Calculated properties

According to r²SCAN, RbUO3Cl [P21/m, monoclinic] has a phonon entropy at 50 K of 30.0 J/(mol K), a phonon entropy at 100 K of 73.8 J/(mol K), a phonon entropy at 200 K of 141.6 J/(mol K), a phonon entropy at 298 K of 189.6 J/(mol K), a phonon entropy at 600 K of 283.8 J/(mol K) and a phonon entropy at 1000 K of 357.6 J/(mol K). According to r²SCAN, ZnCrIrO6 [P42nm, tetragonal] has a phonon entropy at 50 K of 7.2 J/(mol K), a phonon entropy at 100 K of 31.5 J/(mol K), a phonon entropy at 200 K of 96.3 J/(mol K), a phonon entropy at 298 K of 155.7 J/(mol K), a phonon entropy at 600 K of 288.9 J/(mol K) and a phonon entropy at 1000 K of 397.8 J/(mol K). At the r2SCAN+U level, MgCo2SbO6 [R3, rhombohedral] shows a phonon entropy at 50 K of 5 J/(mol K), a phonon entropy at 100 K of 27 J/(mol K), a phonon entropy at 200 K of 92 J/(mol K), a phonon entropy at 298 K of 156 J/(mol K), a phonon entropy at 600 K of 302 J/(mol K) and a phonon entropy at 1000 K of 422 J/(mol K). According to r²SCAN, orthorhombic ruthenium sesquisilicide (Ru2Si3) has a phonon entropy at 50 K of 5.0 J/(mol K), a phonon entropy at 100 K of 24.0 J/(mol K), a phonon entropy at 200 K of 71.5 J/(mol K), a phonon entropy at 298 K of 110.5 J/(mol K), a phonon entropy at 600 K of 190.5 J/(mol K) and a phonon entropy at 1000 K of 252.5 J/(mol K). At the r²SCAN level, Ba2AgO2F [R-3m, rhombohedral] shows a phonon entropy at 50 K of 38.4 J/(mol K), a phonon entropy at 100 K of 88.8 J/(mol K), a phonon entropy at 200 K of 163.8 J/(mol K), a phonon entropy at 298 K of 215.4 J/(mol K), a phonon entropy at 600 K of 314.4 J/(mol K) and a phonon entropy at 1000 K of 389.4 J/(mol K). According to r²SCAN, Zn3(AsO4)2 [P21/c] has a phonon entropy at 50 K of 22 J/(mol K), a phonon entropy at 100 K of 74 J/(mol K), a phonon entropy at 200 K of 179 J/(mol K), a phonon entropy at 298 K of 266 J/(mol K), a phonon entropy at 600 K of 456 J/(mol K) and a phonon entropy at 1000 K of 612 J/(mol K). According to r²SCAN, CuAl2AsSe2 [I-4m2, tetragonal] has a phonon entropy at 50 K of 21.0 J/(mol K), a phonon entropy at 100 K of 63.0 J/(mol K), a phonon entropy at 200 K of 135.0 J/(mol K), a phonon entropy at 298 K of 186.6 J/(mol K), a phonon entropy at 600 K of 285.6 J/(mol K) and a phonon entropy at 1000 K of 361.2 J/(mol K). According to r²SCAN, Ag2ScInO4 [P-3m1] has a phonon entropy at 50 K of 24.8 J/(mol K), a phonon entropy at 100 K of 66.4 J/(mol K), a phonon entropy at 200 K of 139.2 J/(mol K), a phonon entropy at 298 K of 198.4 J/(mol K), a phonon entropy at 600 K of 323.2 J/(mol K) and a phonon entropy at 1000 K of 421.6 J/(mol K). At the r²SCAN level, Cu2In2TeS3 [C2] shows a phonon entropy at 50 K of 43.2 J/(mol K), a phonon entropy at 100 K of 110.4 J/(mol K), a phonon entropy at 200 K of 216.0 J/(mol K), a phonon entropy at 298 K of 287.2 J/(mol K), a phonon entropy at 600 K of 422.4 J/(mol K) and a phonon entropy at 1000 K of 523.2 J/(mol K). According to r2SCAN+rVV10, LaScSb [I4/mmm, tetragonal] has a phonon entropy at 50 K of 15.6 J/(mol K), a phonon entropy at 100 K of 46.5 J/(mol K), a phonon entropy at 200 K of 90.9 J/(mol K), a phonon entropy at 298 K of 119.4 J/(mol K), a phonon entropy at 600 K of 170.7 J/(mol K) and a phonon entropy at 1000 K of 208.8 J/(mol K). According to r2SCAN+U, Al2V2O7 [C2/c] has a phonon entropy at 50 K of 9 J/(mol K), a phonon entropy at 100 K of 37 J/(mol K), a phonon entropy at 200 K of 107 J/(mol K), a phonon entropy at 298 K of 173 J/(mol K), a phonon entropy at 600 K of 328 J/(mol K) and a phonon entropy at 1000 K of 458 J/(mol K). According to r²SCAN, La2Pt2O7 [Fd-3m, cubic] has a phonon entropy at 50 K of 18 J/(mol K), a phonon entropy at 100 K of 60 J/(mol K), a phonon entropy at 200 K of 151 J/(mol K), a phonon entropy at 298 K of 228 J/(mol K), a phonon entropy at 600 K of 395 J/(mol K) and a phonon entropy at 1000 K of 529 J/(mol K).